DFT results

## orthorhombic seleninyl fluoride (Pca2<sub>1</sub>, No. 29)
r2SCAN+D3(BJ) results
conventional cell volume: 245.0 Å³
number of atoms in the cell: 16
volume per atom: 15.31 Å³

## orthorhombic InNb<sub>3</sub>O<sub>6</sub> (Pnma, No. 62)
r2SCAN meta-GGA results
conventional cell volume (40 atoms): 474.0 Å³
volume per atom: 11.85 Å³

## orthorhombic MgFe<sub>2</sub>CrO<sub>6</sub> (Ima2, No. 46)
r2SCAN meta-GGA results
conventional cell volume: 852.0 Å³
number of atoms in the cell: 80

## cubic PdGa (Pm-3m, No. 221)
HSE06 hybrid DFT results
conventional cell volume: 29.30 Å³
number of formula units Z: 1
volume per atom: 14.65 Å³

## monoclinic lutetium tantalate (P2/c, No. 13)
MACE-MPA-0 (machine-learned potential) results
conventional cell volume (12 atoms): 151.5 Å³

## hexagonal Mo<sub>4</sub>SiC<sub>2</sub>P (P-6m2, No. 187)
BEEF-vdW results
conventional cell volume: 102.8 Å³
number of atoms in the cell: 8
volume per atom: 12.85 Å³

## monoclinic HfZrS<sub>3</sub>Se (Pm, No. 6)
MACE-MPA-0+D3(BJ) (machine-learned potential) results
conventional cell volume: 134.5 Å³
number of formula units Z: 1

## trigonal dizirconium carbide (P-3m1, No. 164)
PET-MAD-S 1.6 (machine-learned potential) results
conventional cell volume (3 atoms): 53.62 Å³
volume per atom: 17.87 Å³

## cubic Ti<sub>3</sub>Ge (Pm-3m, No. 221)
AM05 results
conventional cell volume (Z = 1): 62.03 Å³

## orthorhombic YMoN<sub>3</sub> (Ama2, No. 40)
DFT (PBEsol) results
conventional cell volume: 286.9 Å³
number of atoms in the cell: 20
volume per atom: 14.35 Å³

## monoclinic NiCu (C2/m, No. 12)
DFT (PBEsol) results
conventional cell volume: 129.6 Å³
number of formula units Z: 6

## Heusler Ni<sub>2</sub>TiAl
r2SCAN+rVV10 results
conventional cell volume: 198.4 Å³
number of formula units Z: 4

## monoclinic Cs<sub>2</sub>NbBr<sub>6</sub> (C2/m, No. 12)
MACE-MPA-0 (machine-learned potential) results
conventional cell volume: 691.7 Å³
number of atoms in the cell: 18

## tetragonal In<sub>2</sub>TeSe (P4/mmm, No. 123)
r2SCAN meta-GGA results
conventional cell volume: 104.7 Å³
number of formula units Z: 1

## trigonal Mg<sub>2</sub>ZnCd<sub>3</sub>SSe<sub>5</sub> (P3m1, No. 156)
PET-OMAD-S (machine-learned potential) results
conventional cell volume: 311.2 Å³
number of atoms in the cell: 12
volume per atom: 25.93 Å³

## tetragonal TaAgCu<sub>2</sub> (P4/mmm, No. 123)
DFT (PBEsol) results
conventional cell volume: 57.31 Å³
number of atoms in the cell: 4

## monoclinic Rb<sub>3</sub>MoO<sub>4</sub> (P2<sub>1</sub>/c, No. 14)
r2SCAN+U results
conventional cell volume: 668.2 Å³
number of atoms in the cell: 32
volume per atom: 20.88 Å³

## MgCu2SiTe4 (I-42m)
HSE06 hybrid DFT results
conventional cell volume: 448.5 Å³
number of formula units Z: 2
volume per atom: 28.03 Å³

## monoclinic Li<sub>2</sub>HgSiSSe<sub>3</sub> (Cm, No. 8)
HSE06 hybrid DFT results
conventional cell volume (16 atoms): 369.5 Å³

## alpha-lithium oxide
DFT (PBE) results
conventional cell volume (12 atoms): 103.0 Å³
volume per atom: 8.581 Å³

## rhombohedral LiAlPBr (R3m, No. 160)
DFT-LDA results
conventional cell volume (hexagonal axes, 12 atoms): 270.9 Å³

## trigonal Zr<sub>3</sub>VGa<sub>2</sub>C<sub>2</sub> (P-3m1, No. 164)
PET-OMat-S (machine-learned potential) results
conventional cell volume (Z = 2): 253.5 Å³

## Y2SbTe (R-3m)
PET-OMat-S (machine-learned potential) results
conventional cell volume (hexagonal axes): 356.7 Å³
number of atoms in the cell: 12

## orthorhombic Mg<sub>2</sub>TiSiN<sub>4</sub> (Pmn2<sub>1</sub>, No. 31)
SevenNet-l3i5 (machine-learned potential) results
conventional cell volume: 187.9 Å³
number of atoms in the cell: 16

## tetragonal LuPtGa<sub>2</sub> (P4/mmm, No. 123)
DFT (PBEsol) results
conventional cell volume: 69.43 Å³
number of atoms in the cell: 4

## Zr3Sn (P63/mmc)
DFT (PBEsol) results
conventional cell volume (8 atoms): 171.3 Å³

## orthorhombic Mo<sub>3</sub>CoB<sub>3</sub> (Cmcm, No. 63)
r2SCAN meta-GGA results
conventional cell volume (28 atoms): 285.0 Å³

## tetragonal CrTiMoO<sub>6</sub> (P4<sub>2</sub>nm, No. 102)
r2SCANh results
conventional cell volume (18 atoms): 187.2 Å³
volume per atom: 10.40 Å³

## Na2LiPuCl6 (R3)
r2SCAN+U results
conventional cell volume (hexagonal axes, Z = 3): 760.8 Å³

## tetragonal W<sub>2</sub>Nb<sub>2</sub>Ge<sub>3</sub>Si<sub>5</sub> (P4mm, No. 99)
r2SCAN+rVV10 results
conventional cell volume: 174.1 Å³
number of formula units Z: 1

## PrCoSi (P4/nmm)
r2SCAN+rVV10 results
conventional cell volume: 114.9 Å³
number of formula units Z: 2

## IrRu3 (Pm-3m)
DFT (PBEsol) results
conventional cell volume (4 atoms): 54.10 Å³
volume per atom: 13.52 Å³